First-principles data

When Ca8Sb4OH2 (I4/mmm) is calculated with DFT (PBEsol), the unit cell volume is 705.7 Å³ and the number of formula units Z is 2. When ScTaIn2 (Cmmm) is calculated with PET-OMat-S (machine-learned potential), the unit cell volume is 166.7 Å³ and the number of atoms in the cell is 8. When GeNb3C3Sn (Amm2) is calculated with r2SCAN meta-GGA, the unit-cell volume is 270.6 Å³ and the number of atoms in the cell is 16. We ran DFT (PBE) on ordered Mg0.25Zn0.75Te (I-42m) and found that its volume of the conventional unit cell is 496.8 Å³ and its number of atoms in the cell is 16. We ran PBE+D3 on L12-ordered Pt3Cr and found that its unit cell volume (4 atoms) is 58.08 Å³. We ran rigid-ion Morse (force field) on anatase-type ZrO2 and found that its unit cell volume (Z = 4) is 171.0 Å³. When ordered CoGe0.5Si0.5 (P21) is calculated with DFT-LDA, the volume of the conventional unit cell is 88.40 Å³ and the number of atoms in the cell is 8. When BeNaP (F-43m) is calculated with LAK, the conventional cell volume (12 atoms) is 177.5 Å³ and the volume per atom is 14.79 Å³. When AuRh2La2 (Cmmm) is calculated with DFT (PBEsol), the unit cell volume is 221.5 Å³ and the number of atoms in the cell is 10. When AuPd12Mn3 (P4/mmm) is calculated with r2SCAN meta-GGA, the volume of the unit cell is 240.5 Å³, the number of formula units Z is 1 and the volume per atom is 15.03 Å³. When MnCs2Br6 (Fm-3m) is calculated with r2SCAN meta-GGA, the cell volume is 1242 Å³ and the number of atoms in the cell is 36. When CoZr2Si2 (C2/m) is calculated with r²SCAN+rVV10, the unit-cell volume is 316.0 Å³ and the number of atoms in the cell is 20.